Calculations on BaGeP2 (space group I-42d) with r2SCAN+rVV10 yield an entropy of lattice vibrations at 50 K of 18.8 J/(mol K), an entropy of lattice vibrations at 100 K of 50.0 J/(mol K), an entropy of lattice vibrations at 200 K of 100.0 J/(mol K), an entropy of lattice vibrations at 298 K of 134.8 J/(mol K), an entropy of lattice vibrations at 600 K of 201.2 J/(mol K) and an entropy of lattice vibrations at 1000 K of 251.6 J/(mol K).
With r2SCAN, we obtain for Cu3Sn with palladium occupying 6 out of 30 copper sites and gallium occupying 2 out of 10 tin sites a relative volume change upon formation from the pure elements of -9.52 %, a formation energy of -0.139 eV/atom and an E(compound) − E(competing phases) of 0.058 eV/atom.
Calculations on O16Ru7Ti (space group Immm) with r2SCAN yield a constant-volume heat capacity at 50 K of 38 J/(mol K), a constant-volume heat capacity at 100 K of 142 J/(mol K), a constant-volume heat capacity at 200 K of 331 J/(mol K), a constant-volume heat capacity at 298 K of 439 J/(mol K), a constant-volume heat capacity at 600 K of 550 J/(mol K) and a constant-volume heat capacity at 1000 K of 581 J/(mol K).
Calculations on AuBa3 (space group P4/mmm) with r2SCAN yield an energy above the convex hull of 41 meV per atom, a crystal binding energy relative to isolated atoms of 2.78 eV atom⁻¹, a DOS(E_F) of 0.73 per eV per atom, a bare Sommerfeld coefficient of 6.88 mJ/(mol K²), a mass density of 5.34 g/cm³ and an E_form (SOC) of -0.393 eV atom⁻¹.
Calculations on Be5Sc (space group P6/mmm) with PBEsol yield a S_298.15 of 75.90 J/(mol K).
With r2SCAN+rVV10, we obtain for Si0.3B0.06C0.5H0.14 glass (2.181 g/cc) (remark: a learned potential made the glass) a vibrational entropy (300 K) of 1.073 k_B per atom and a ZPE of 136 meV per atom.
Calculations on Ru4Co2PtNi (space group Amm2) with PBEsol+DMFT yield an electronic specific heat coefficient of 53.936 mJ/(mol K²).
Calculations on BaGa (space group P-1) with r2SCAN yield an energy above the convex hull of 4 meV per atom, a crystal binding energy relative to isolated atoms of 2.92 eV atom⁻¹, a DOS(E_F) of 0.56 per eV per atom, a bare Sommerfeld coefficient of 2.62 mJ/(mol K²) and a mass density of 5.14 g/cm³.